Formula & Symmetry & Case & Functional & Remark & Result \\
\hline
K$_{6}$OSe$_{2}$ & No. 164 & - & r²SCAN + SOC & - & hole-band spin splitting 0.00 meV; spin-splitting parameter α of the valence band 0.00 eV Å; CB spin splitting 0.00 meV; CB spin-splitting coefficient α 0.00 eV Å \\
B$_{4}$Ho$_{2}$NiO$_{10}$ & P2$_{1}$/c, no. 14 & - & r²SCAN+U & - & centroid of the Ho-projected phonon DOS 147 cm-1; centroid of the Ni-projected phonon DOS 244 cm-1; centroid of the B-projected phonon DOS 824 cm-1; centroid of the O-projected phonon DOS 561 cm-1 \\
Sn$_{2}$Mg$_{2}$As$_{3}$P(001) surface & No. 5 & a half-occupied layer of As termination above Mg, from the bulk band edges & r²SCAN+rVV10 & - & surface IP 4.81 eV \\
Al$_{3}$GaAsSb$_{3}$ & No. 160 & uniaxial strain ∥ [1-100]: +3% & DFT-PBEsol & - & minimum optical phonon frequency ω$_{min}$ at the Γ point (imaginary modes negative) 38.59 cm-1 \\
TlH$_{3}$Se & No. 14 & - & r²SCAN+rVV10 & - & computed energy band gap 2.50 eV \\
LiHC$_{2}$O$_{2}$ & No. 2 & - & DFT-r2SCAN & - & stiffness coefficient c$_{11}$ 57.7 GPa; stiffness coefficient c$_{12}$ 21.3 GPa; stiffness coefficient c$_{13}$ 34.4 GPa; stiffness coefficient c$_{22}$ 72.8 GPa; stiffness coefficient c$_{23}$ 23.5 GPa; stiffness coefficient c$_{33}$ 138 GPa \\
WSe$_{3}$ & No. 221 & +1.6% equibiaxial strain in (001) & DFT-r2SCAN & doubtful: the k-mesh, or the interpolation on it, may be too coarse & shortest bond length from W to its first coordination sphere 2.437 Å; out-of-plane strain normal to (001) -0.919 % \\
Al$_{2}$PbI$_{2}$Br$_{6}$ & No. 12 & - & r²SCAN+rVV10 & - & stiffness coefficient c$_{44}$ 4.9 GPa; stiffness coefficient c$_{55}$ 6.6 GPa; stiffness coefficient c$_{66}$ 4.3 GPa; stiffness coefficient c$_{15}$ -0.1 GPa; stiffness coefficient c$_{25}$ -1.0 GPa; stiffness coefficient c$_{35}$ 2.2 GPa \\
Be$_{5}$ZnMg$_{6}$Si$_{6}$O$_{24}$ & No. 1 & - & DFT-r2SCAN & - & net magnetic moment μ 0.00 μ_B/atom \\
SnPtU & No. 216 & - & DFT-r2SCAN & - & ratio of absorption cross-section to particle volume for a small sphere suspended in water at wavelengths of 400 to 700 nm 12 μm²/μm³; ratio of absorption cross-section to particle volume for a small sphere suspended in water at wavelengths of 700 to 1350 nm 3.6 μm²/μm³ \\
Fe$_{4}$MnVSi$_{2}$ & No. 166 & - & DFT-r2SCAN & - & unscreened free-carrier plasma energy ħω_p 1.93 eV; lowest principal unscreened plasma frequency 1.25 eV; lowest plasmon excitation energy 22.11 eV; solar absorptance of an opaque sample 45 %; fraction of daylight transmitted by a 10-nm-thick film 12 %; width of the photon-energy range with hyperbolic dispersion 0.00 eV \\
perovskite GaYO$_{3}$ & No. 62 & - & DFT-HSE06 & - & computed direct gap E$_{g}$^dir 5.82 eV; computed band gap with SOC 5.81 eV \\
NiZr$_{3}$O & No. 63 & - & DFT-r2SCAN & - & stiffness coefficient c$_{44}$ 50.2 GPa; stiffness coefficient c$_{55}$ 84.4 GPa; stiffness coefficient c$_{66}$ 77.7 GPa \\
ZrCdO$_{3}$ & No. 62 & - & SevenNet-0 (machine-learned potential) & - & minimum optical phonon frequency ω$_{min}$ at the Γ point (imaginary modes negative) -28.62 cm-1 \\
Sn$_{2}$InBi$_{3}$Se$_{8}$ & No. 12 & V$_{In}$, at the defect's most favorable μ limit & r²SCAN+rVV10 with HSE06 band edges & - & formation energy (E$_{F}$ = E$_{g}$/2) 1.63 eV \\
Zn$_{6}$La$_{2}$Sr & No. 191 & - & DFT-r2SCAN & metallic, and in good metals electrons carry most of the heat & Pugh's ratio B/G 3.14; longitudinal sound velocity v$_{L}$ 3.45 km/s; speed of sound (transverse waves) 1.63 km/s; Debye-averaged speed of sound 1.84 km/s; Debye temperature (Θ$_{D}$) 191 K; minimum lattice thermal conductivity κ$_{min}$ 0.46 W m-1 K-1 \\